Simulation summary

BEEF-vdW predicts that Ca2O6RhRu (C2/m, #12) has a total spin moment per formula unit of 0.29 μB.

GGA-PBEsol gives CaY4AgAlBi (Fmmm) a total magnetic moment of 0.00 μB per formula unit.

r2SCAN meta-GGA gives AgHPd (P4/mmm, #123) a total spin moment per formula unit of 0.00 μB.

r2SCAN meta-GGA gives Ga7GeRu8Ta2 (Amm2, #38) a total magnetic moment of 0.00 μB per formula unit.

r2SCAN meta-GGA gives Co5V (Cmmm, #65) (remark: doubtful) a total magnetic moment of 6.23 μB per formula unit.

r2SCAN+U gives BaCoF4 (Cc) a net magnetic moment of 0.00 μB/formula unit.

r2SCAN meta-GGA predicts that Fe4Pt5 (I4/mmm) has a net magnetic moment of 14.9 μB per formula unit.

r2SCAN meta-GGA predicts that Cu3NiTi3W2 (Cmcm, #63) has a total magnetic moment of 0.00 μB per formula unit.